With DFT-r2SCAN, we obtain for W₆PtNi (space group P4/mmm) a unit cell volume (Z = 1) of 121.2 Å³ and a volume per atom of 15.15 Å³. With optB88-vdW, we obtain for Cd₅Se₄Te (space group I4̄m2) a volume of the unit cell of 624.9 Å³ and a number of formula units Z of 2. Calculations on Hf₂ZrSe₆ (space group C2/m) with PET-MAD-S 1.6+D3(BJ) (machine-learned potential) yield a cell volume of 454.3 Å³ and a number of atoms in the cell of 18. Calculations on Sn₃Si₄Ge₇ (space group R3m) with PET-MAD-S 1.6 (machine-learned potential) yield a conventional cell volume (hexagonal axes) of 1027 Å³ and a number of atoms in the cell of 42. With DFT-r2SCAN, we obtain for MgCd₂Se₃ (space group P3m1) a volume of the unit cell (6 atoms) of 167.9 Å³. Calculations on Na₄Si₃Ge (space group Pmm2) with PET-OMAD-S (machine-learned potential) yield a conventional cell volume of 188.8 Å³ and a number of formula units Z of 1. Calculations on HfZrGeSiO₈ (space group I4̄) with DFT-PBE yield a cell volume of 249.0 Å³, a number of formula units Z of 2 and a volume per atom of 10.37 Å³. With PBE+D3(BJ), we obtain for β-ZrNBr a unit-cell volume (hexagonal axes, 18 atoms) of 334.0 Å³. With MACE-MPA-0 (machine-learned potential), we obtain for Mg₂GaIn₃O₈ (space group R3̄m) a cell volume (hexagonal axes) of 527.9 Å³ and a number of formula units Z of 3. Calculations on HfSnO4 (space group I41/amd) with PET-OMat-S (machine-learned potential) yield a unit cell volume (Z = 4) of 317.7 Å³ and a volume per atom of 13.24 Å³. Calculations on Ta₂V₃Cr (space group R3̄m) with SCAN+rVV10 yield a cell volume V (hexagonal axes) of 258.7 Å³ and a number of formula units Z of 3. With rVV10, we obtain for CuCl₂ (space group P2₁/c) a conventional cell volume of 126.9 Å³ and a number of atoms in the cell of 6. Calculations on La₂CrNpS₆ (space group P2₁/c) with DFT-r2SCAN yield a cell volume of 468.4 Å³ and a number of formula units Z of 2. Calculations on WMo₃S₄Te₄ (space group P3m1) with rev-vdW-DF2 yield a unit-cell volume (12 atoms) of 258.6 Å³ and a volume per atom of 21.55 Å³. Calculations on MoAs (space group I4₁md) with DFT-PBEsol yield a unit cell volume (Z = 4) of 126.9 Å³. With DFT-PBE, we obtain for Nb₃Ru₅B₂ (space group P4/mbm) a unit cell volume (Z = 2) of 268.8 Å³ and a volume per atom of 13.44 Å³.